## Sc5Au2Si2 [Cmce, orthorhombic]
r²SCAN results
nearest neighbours (Si–Si): 2.44 Å
nearest neighbours (Sc–Si): 2.77 Å
nearest neighbours (Sc–Au): 2.79 Å

## Hf3Se2, isolated sheet
r2SCAN+rVV10 results
work function: 3.95 eV

## β-Ga2O3 (010) contacted by NiAl
r²SCAN results
interface energy: 0.21 J/m²

## HfH2S [R3m, rhombohedral]
r²SCAN results
electron effective mass: 0.45 m_e